DFT results

FeB-type ZrGe
functional: r2SCAN
density: 7.23 g/cm³
energy above competing phases: -27 meV/atom
cohesive energy: 5.66 eV/atom
states at Fermi level: 0.17 per eV per atom

monoclinic Sr3Tm2Si5 [P2_1/m]
functional: r2SCAN
density: 5.05 g/cm³
energy above competing phases: 79 meV/atom
states at Fermi level: 0.43 per eV per atom

rhombohedral Yb6Nb13C18 [R-3m]
functional: r2SCAN
density: 8.92 g/cm³
energy above competing phases: 23 meV/atom
cohesive energy: 6.84 eV/atom
states at Fermi level: 0.51 per eV per atom

cubic Y2ZnIn [Fm-3m]
functional: r2SCAN
density: 6.009 g/cm³
mean distance to the nearest neighbour: 3.179 Å
lattice constant a: 7.342 Å
shortest distance from In to another atom: 3.179 Å

SrCaRu2Os2As4 [C222]
functional: r2SCAN
density: 8.77 g/cm³
energy above competing phases: 127 meV/atom
cohesive energy: 4.98 eV/atom
states at Fermi level: 0.34 per eV per atom

a-Hf33.8Lu3.6Sr2.4O30.1N30.1
functional: r2SCAN+rVV10
remark: a learned potential made the glass
density: 9.73 g/cm³

tetragonal In4Sn2Bi [I4/mmm]
functional: PBEsol
density: 8.00 g/cm³
energy above competing phases: 20 meV/atom
states at Fermi level: 0.47 per eV per atom

Co5Fe4Hf amorphous alloy
functional: r2SCAN
remark: a learned potential made the glass
density: 9.354 g/cm³
mean coordination: 12.6
mean bond length: 2.611 Å
formation energy: -0.000818 eV/atom

cubic Au7Si [Fm-3m]
functional: PBEsol
density: 17.10 g/cm³
mean distance to the nearest neighbour: 2.890 Å
lattice constant a: 8.175 Å
mean distance from the Au site to its 12 nearest neighbours: 2.890 Å

a-Sn-In-Al-O (cation ratio Sn:In:Al = 68:21:11)
functional: r2SCAN+rVV10
remark: a learned potential made the glass
density: 6.42 g/cm³

a-Si32.6Mg3.6O53.6N10.2
functional: r2SCAN+rVV10
remark: a learned potential made the glass
density: 2.557 g/cm³
Young's modulus: 104 GPa
mean coordination of the cations: 4.08
mean bond length: 1.697 Å
formation energy: -2.60 eV/atom

orthorhombic LiB6C [Amm2]
functional: r2SCAN+rVV10
density: 2.35 g/cm³
energy above competing phases: -39 meV/atom
cohesive energy: 6.17 eV/atom

triclinic Y23HfTaMo3O48 [P1]
functional: r2SCAN
density: 5.65 g/cm³
energy above competing phases: 8 meV/atom
cohesive energy: 7.06 eV/atom

RbLaIn2I6 [R3]
functional: r2SCAN
density: 4.019 g/cm³
mean distance to the nearest neighbour: 3.282 Å
lattice constant a: 8.759 Å
lattice constant c: 22.68 Å
mean distance from the La site to its 6 nearest neighbours: 3.191 Å

tetragonal MgCd4Se5 [I-4]
functional: r2SCAN+rVV10
density: 5.17 g/cm³
energy above competing phases: 6 meV/atom
cohesive energy: 2.93 eV/atom

a-Ta-Hf-Al-O (cation ratio Ta:Hf:Al = 54:38:8)
functional: r2SCAN+rVV10
remark: a learned potential made the glass
density: 7.887 g/cm³
Young's modulus: 107.896 GPa
mean coordination of the cations: 5.826
mean bond length: 2.016 Å
formation energy: -3.275 eV/atom